According to r2SCAN+rVV10, monoclinic Ag₅PTe₆ (space group #12) has a 450 nm reflectance of 57 %, a 550 nm reflectance of 56 %, a 633 nm reflectance of 56 % and a 650 nm reflectance of 55 %. According to r2SCAN, MgCoNiGa (space group F-43m) has a 450 nm reflectance of 45 %, a 550 nm reflectance of 53 %, a 633 nm reflectance of 61 % and a 650 nm reflectance of 62 %.